SrMn2Si2O7 (Cmcm) | PBE+U | cell volume V (Z = 4) 704.2 Å³
IrScY (Pnma, orthorhombic) | PET-OMAD-S (machine-learned potential) (remark: doubtful: it relaxed to a cell whose proportions differ from the given one's by over 8%) | cell volume V (12 atoms) 253.5 Å³
ZnAgSb (F-43m) | revTPSS | cell volume V 253.2 Å³ | number of atoms in the cell 12
LaP (P63/mmc, hexagonal) | r2SCAN+rVV10 | cell volume V (Z = 2) 109.0 Å³
Ga2Se3 (R-3c, rhombohedral) | DFT (PBE) | cell volume V (hexagonal axes) 668.8 Å³ | number of formula units Z 6
Y4TeS4 (P-1) | DFT (PBEsol) | cell volume V (Z = 1) 223.4 Å³
Al2Ga2NAs3 (Cm, monoclinic) | DFT (PBE) | cell volume V (32 atoms) 630.7 Å³
Al2ScB6 (P6/mmm, hexagonal) | DFT (r2SCAN) | cell volume V (9 atoms) 80.55 Å³